DFT results

When RuPS (space group P21/c) is calculated with r2SCAN+rVV10, the total magnetic moment is 0.00 μB per formula unit. We ran r2SCAN on Al12Si (space group Im-3) and found that its total magnetic moment is 0.00 μB per formula unit. When Li2PdTe2 (space group P-3m1) is calculated with r2SCAN+rVV10, the total magnetic moment is 0.00 μB per formula unit. We ran r2SCAN+rVV10 on Al2TbGe2 (space group P-3m1) (remark: 4f moments left out) and found that its total magnetic moment is 0.00 μB per formula unit. When LiNi2O4 (space group I41/amd) is calculated with r2SCAN+U (remark: the magnetic order is undecided), the total magnetic moment is 1.00 μB per formula unit. We ran r2SCAN on Gd2C (space group Fd-3m) and found that its total magnetic moment is 15.9 μB per formula unit. We ran HSE06 on Ag3NaO4 (space group Pm-3n) and found that its total magnetic moment is 0.49 μB per formula unit. We ran r2SCAN+U on VGa2O4 (space group P4122) and found that its total magnetic moment is 0.00 μB per formula unit. When Ca5MgPb3 (space group P63/mcm) is calculated with r2SCAN, the total magnetic moment is 0.00 μB per formula unit. We ran r2SCAN+rVV10 on Cs2CaH2Cl2 (space group I4/mmm) and found that its total magnetic moment is 0.00 μB per formula unit. When InPt2Lu (space group C2/m) is calculated with r2SCAN, the total magnetic moment is 0.00 μB per formula unit. We ran r2SCAN on YMn3Nb3Ge6 (space group P6mm) (remark: another spin order may be lower) and found that its total magnetic moment is 10.57 μB per formula unit. When FeIn2TiO6 (space group P-6m2) is calculated with LDA (remark: another spin order may be lower), the total magnetic moment is 2.30 μB per formula unit. We ran r2SCAN on Al6Fe6Nb (space group Immm) and found that its total magnetic moment is 12.19 μB per formula unit. We ran r2SCAN+rVV10 on Ga4In6Te25 (space group P4/m) and found that its total magnetic moment is 0.00 μB per formula unit. When Hf3BN5 (space group P4/ncc) is calculated with r2SCAN, the total magnetic moment is 0.00 μB per formula unit.